First-principles data

Compound; Space group; Method; Remark; Refractive index (RI); Birefringence δ; measured
rock-salt PbSe; Fm-3m; HSE06 hybrid DFT; of the electrons alone, at long wavelengths; 4.03; 0.000; refractive index = 4.64 (at 826.6 nm)